According to r2SCAN meta-GGA, tetragonal Au2Y (I4/mmm) has an Au–Au nearest-neighbor distance of 2.98 Å and a nearest-neighbour bond length d(Y–Au) of 3.02 Å.

At the r2SCAN meta-GGA level, tetragonal BaGe2PdSn (I4mm) shows an incompressibility of 70 GPa.

At the HSE06 hybrid DFT level, monoclinic Bi2HgSe4 (C2/m) shows a theoretical band-gap energy of 1.23 eV.

According to r2SCAN meta-GGA, monoclinic tantalum dioxyfluoride (Cc) has an electron polaron coupling constant α of 3.05, a polaron binding energy E_pol (electron) of 260 meV, an electron-polaron mass m_pol of 1.7 m_e and an averaged LO-phonon energy ELO of 80 meV.